{"compound": "orthorhombic NaTaO3", "space_group": "Pnma", "method": "r2SCAN", "minimum tantalum–oxygen bond distance d_min [Å]": 1.98, "minimum sodium–oxygen bond distance d_min [Å]": 2.39}
{"compound": "Ca2Ag2Al", "space_group": "Immm", "method": "r2SCAN", "minimum silver–aluminum bond distance d_min [Å]": 2.69, "minimum calcium–silver bond distance d_min [Å]": 3.15}
{"compound": "Tl2Cu2CrSe4", "space_group": "C2/m", "method": "r2SCAN", "minimum copper–selenium bond distance d_min [Å]": 2.41, "minimum chromium–selenium bond distance d_min [Å]": 2.59, "minimum thallium–selenium bond distance d_min [Å]": 3.31}
{"compound": "Sr2Bi2O5", "space_group": "Pnma", "method": "r2SCAN", "minimum bismuth–oxygen bond distance d_min [Å]": 2.05, "minimum strontium–oxygen bond distance d_min [Å]": 2.51}
{"compound": "CaGeVO5", "space_group": "C2/c", "method": "r2SCAN+U", "minimum germanium–oxygen bond distance d_min [Å]": 1.75, "minimum vanadium–oxygen bond distance d_min [Å]": 1.83, "minimum calcium–oxygen bond distance d_min [Å]": 2.38}
{"compound": "Ca3Pt6SiB2", "space_group": "R-3m", "method": "r2SCAN", "minimum platinum–boron bond distance d_min [Å]": 2.16, "minimum platinum–silicon bond distance d_min [Å]": 2.64, "minimum calcium–platinum bond distance d_min [Å]": 3.08, "first-neighbor distance r(Ca–Ca) [Å]": 3.12}
{"compound": "KNaTeF6", "space_group": "P312", "method": "r2SCAN", "minimum tellurium–fluorine bond distance d_min [Å]": 2.08, "minimum sodium–fluorine bond distance d_min [Å]": 2.30, "minimum potassium–fluorine bond distance d_min [Å]": 2.68}
{"compound": "PdPt5Bi", "space_group": "P4/mmm", "method": "r2SCAN", "minimum palladium–platinum bond distance d_min [Å]": 2.74, "first-neighbor distance r(Pt–Pt) [Å]": 2.74, "minimum platinum–bismuth bond distance d_min [Å]": 2.83}